| Formula | Space group | Method | Result |
|---|---|---|---|
| orthorhombic SrIrCu3 | #63 | r2SCAN | density of states at the Fermi energy 0.42 per eV per atom |
| monoclinic CdPSe2S | #12 | r2SCAN+rVV10 shifted to the HSE06 gap | refractive index at 589 nm normal to the ab plane 2.53; RI at 589 nm (along a) 2.87; refractive index along the b axis at 589 nm 2.92 |
| tetragonal Ba7AuSb2O2 | #139 | r2SCAN+rVV10 | heat of formation -1.61 eV atom⁻¹ |
| Ni3Ti-type ZrPt3 | - | r2SCAN | mean Bader basin volume V_Bader of Zr 11.5 Å³; mean Bader basin volume V_Bader of Pt 17.9 Å³ |